r2SCAN, from the elastic constants predicts that Rb2NiP2 in Cmcm has a polycrystalline P-wave velocity VP of 3.44 km s⁻¹, a shear-wave speed in the polycrystal of 1.95 km s⁻¹ and a Debye characteristic temperature from elastic data of 212 K.